Simulation summary

AlThBaP₃ [No. 63] | r2SCAN | unit-cell volume: 652.6 Å³ | number of formula units Z: 4
AgAu₅Pd₆ [No. 10] | PBEsol | unit-cell volume (Z = 1): 188.1 Å³
Cu₃AsCl₃ [No. 6] | GAM | unit-cell volume (Z = 1): 166.2 Å³
CuPt₂Li [No. 25] | r2SCAN | unit-cell volume (Z = 1): 54.48 Å³ | volume per atom: 13.62 Å³
ScGeSbTe₄ [No. 22] | revPBE | unit-cell volume: 906.0 Å³ | number of atoms in the cell: 28
LiAs [No. 19] | r2SCAN | unit-cell volume (Z = 8): 297.8 Å³
Al₂In₃As₄Sb [No. 160] | SevenNet-l3i5 (machine-learned potential) | unit-cell volume (hexagonal axes): 859.5 Å³ | number of atoms in the cell: 30
Fr₆Te₂SeS [No. 143] | TM | unit-cell volume: 479.3 Å³ | number of formula units Z: 1
stannite SnFeCu₂S₄ | MACE-MPA-0 (machine-learned potential) | unit-cell volume (Z = 2): 322.0 Å³
BaMgC2O6 [R-3m] | PBEsol | unit-cell volume (hexagonal axes): 360.1 Å³ | number of formula units Z: 3
Ag5Sn [R32] | MACE-MPA-0 (machine-learned potential) | unit-cell volume (hexagonal axes, Z = 3): 341.3 Å³
Al₂PtNb [No. 123] | HISS | unit-cell volume: 61.46 Å³ | number of formula units Z: 1